Crystal	Space group	Theory	Result
AlN₃Sc₂	I4/mmm	GGA-PBEsol	unit cell volume (Z = 2) 124.6 Å³
BGa₃P₃Sb	Amm2	r²SCAN	unit cell volume (Z = 2) 319.2 Å³
Na2CuHgCl6	P1	r2SCAN+rVV10	unit cell volume 237.0 Å³; number of atoms in the cell 10
I₆InNa₂Sb	R3	DFT-LDA	unit cell volume (hexagonal axes, 30 atoms) 1096 Å³
CuNi₃	Pmm2	r²SCAN	unit cell volume (Z = 1) 42.96 Å³
MgO₃Zn₂	Cmc2₁	r2SCAN+rVV10	unit cell volume 281.5 Å³; number of atoms in the cell 24
orthorhombic palladium disulfide	-	rVV10	unit cell volume 237.8 Å³; number of formula units Z 4; volume per atom 19.82 Å³
L10 AlMn	-	PET-OMat-S (machine-learned potential)	unit cell volume (Z = 1) 26.59 Å³
KMg₄SbTe₃	P-3m1	optB86b-vdW	unit cell volume 598.0 Å³; number of formula units Z 2
PrSbTe	P4/nmm	r2SCAN+rVV10	unit cell volume (6 atoms) 181.4 Å³
CrI₃Rb	C2/m	HSE	unit cell volume 817.3 Å³; number of atoms in the cell 20; volume per atom 40.87 Å³
Mo	P6/mmm	HSE	unit cell volume (3 atoms) 47.07 Å³